First-principles data

r²SCAN predicts that wolframite InTaO4 in P2/c has an aa component of the lattice thermal conductivity tensor at 300 K (BTE with r2SCAN force constants) of 12.72 W m-1 K-1, a phonon thermal conductivity along b at 300 K from r²SCAN Boltzmann transport calculations of 9.54 W m-1 K-1, a r2SCAN BTE lattice thermal conductivity along c at 300 K of 16.02 W m-1 K-1, a phonon mean free path at 50% cumulative lattice thermal conductivity at 300 K (BTE, r2SCAN) of 48.8 nm, an average LTC at 300 K excluding isotope scattering, from r2SCAN Boltzmann transport calculations of 12.77 W m-1 K-1 and a 4-phonon to total scattering rate ratio for heat-carrying modes (phonon BTE, r2SCAN, 300 K) of 3.6 %. r²SCAN predicts that Mg₂GeO₄ in Fd3̄m, no. 227 has an aa component of the lattice thermal conductivity tensor at 300 K (BTE with r2SCAN force constants) of 34.19 W m-1 K-1, a phonon thermal conductivity along b at 300 K from r²SCAN Boltzmann transport calculations of 34.19 W m-1 K-1, a r2SCAN BTE lattice thermal conductivity along c at 300 K of 34.19 W m-1 K-1, a phonon mean free path at 50% cumulative lattice thermal conductivity at 300 K (BTE, r2SCAN) of 116.6 nm, an average LTC at 300 K excluding isotope scattering, from r2SCAN Boltzmann transport calculations of 35.71 W m-1 K-1 and a 4-phonon to total scattering rate ratio for heat-carrying modes (phonon BTE, r2SCAN, 300 K) of 2.5 %.